Simulation summary

At the DFT (r2SCAN) level, Y3Co intermetallic in #62 shows a largest spin moment within a sphere of 0.99 μB and a best other order less best altermagnet of -4.1 meV per magnetic atom.
According to r2SCAN+U+rVV10, CoFeBrCl4 in #12 has a largest spin moment within a sphere of 3.82 μB.
According to DFT (r2SCAN), VCrNi6 intermetallic in #25 has a largest spin moment within a sphere of 2.33 μB.
At the DFT (r2SCAN) level, Mn4Se3S2 in #12 shows a largest spin moment within a sphere of 4.05 μB.
At the DFT (r2SCAN) level, LaCoAs2 in P4/nmm shows a largest spin moment within a sphere of 1.11 μB.
According to DFT (r2SCAN), lithium ozonide (LiO3) in #44 has a largest spin moment within a sphere of 0.27 μB.
According to r2SCAN+U, La2MgMoO6 in P21/c has a largest spin moment within a sphere of 1.08 μB and a best other order less best altermagnet of -2.7 meV per magnetic atom.
According to DFT (r2SCAN), KGd(CO3)2 in #15 has a largest spin moment within a sphere of 6.87 μB.